{"formula": "trigonal O8TlVW2", "sg": "#164", "xc": "r2SCAN+U", "volume of the conventional unit cell (12 atoms) [Å³]": 209.0}
{"formula": "cubic O6Pb2SnTi", "sg": "#225", "xc": "SevenNet-0 (machine-learned potential)", "volume of the conventional unit cell [Å³]": 530.8, "number of atoms in the cell": 40, "volume per atom [Å³]": 13.27}
{"formula": "monoclinic GaIn3N4", "sg": "#6", "xc": "GFN1-xTB (tight binding)", "volume of the conventional unit cell [Å³]": 128.8, "number of formula units Z": 1}
{"formula": "Cu4SnP10", "sg": "R3m", "xc": "GGA-PBEsol", "volume of the conventional unit cell (hexagonal axes) [Å³]": 791.2, "number of formula units Z": 3}
{"formula": "monoclinic Pb3SSeSnTe2", "sg": "#6", "xc": "PET-OMat-S (machine-learned potential)", "volume of the conventional unit cell (8 atoms) [Å³]": 255.9}
{"formula": "fcc iron", "xc": "GGA-PBE", "remark": "not the ground state", "volume of the conventional unit cell (4 atoms) [Å³]": 42.13}
{"formula": "cubic Cl2Cu5Fe3Se6", "sg": "#217", "xc": "r²SCAN", "volume of the conventional unit cell [Å³]": 1326, "number of formula units Z": 4}
{"formula": "tetragonal C4V4W", "sg": "#87", "xc": "GGA-PBEsol", "volume of the conventional unit cell (18 atoms) [Å³]": 176.2}
{"formula": "α-cristobalite silicon dioxide", "sg": "#92", "xc": "SevenNet-l3i5 (machine-learned potential)", "volume of the conventional unit cell [Å³]": 184.9, "number of atoms in the cell": 12}
{"formula": "trigonal O6SnZr2", "sg": "#149", "xc": "r²SCAN", "volume of the conventional unit cell [Å³]": 112.1, "number of formula units Z": 1, "volume per atom [Å³]": 12.46}
{"formula": "Cu2AlGaO4", "sg": "Imm2", "xc": "r²SCAN", "volume of the conventional unit cell [Å³]": 334.2, "number of atoms in the cell": 32}
{"formula": "hexagonal Ga2PdPtZr2", "sg": "#187", "xc": "GGA-PBEsol", "volume of the conventional unit cell (6 atoms) [Å³]": 99.89}